DFT results

[MACE-MPA-0 (machine-learned potential)] Pb2SnHf3O9 (P4/mmm): volume of the unit cell = 214.9 Å³, number of atoms in the cell = 15
[DFT (r2SCAN)] ZrTa5Nb6 (Immm): unit-cell volume = 441.4 Å³, number of formula units Z = 2
[r2SCAN+rVV10] PrSF (P4/nmm): volume of the conventional unit cell = 109.6 Å³, number of formula units Z = 2
[EAM (force field)] Co2Cu (I4/mmm): volume of the conventional unit cell (Z = 2) = 82.09 Å³, volume per atom = 13.68 Å³
[DFT (PBEsol)] NbFe2 (Fd-3m): unit cell volume = 298.7 Å³, number of atoms in the cell = 24
[LAK] CoB (cobalt monoboride) (Pm-3m): unit cell volume = 15.26 Å³, number of atoms in the cell = 2, volume per atom = 7.630 Å³
[PBE0] LiF (lithium fluoride): unit cell volume (8 atoms) = 64.40 Å³, volume per atom = 8.050 Å³
[r2SCAN+D4] SiCl3 (C2/m): unit-cell volume = 465.0 Å³, number of formula units Z = 4